{"formula": "NaLi7O4", "sg": "#8", "xc": "PBEsol", "cell volume V [Å³]": 213.4, "number of atoms in the cell": 24}
{"formula": "KThCl5", "sg": "#15", "xc": "r²SCAN+rVV10", "cell volume V [Å³]": 924.3, "number of atoms in the cell": 28}